First-principles data

LiScSeTe (space group R3m, no. 160) by revM06 -> cell volume V (hexagonal axes) 349.9 Å³, number of formula units Z 3
LiCrAsBr (space group P3m1) by PBEsol+U -> cell volume V (Z = 1) 77.38 Å³, volume per atom 19.35 Å³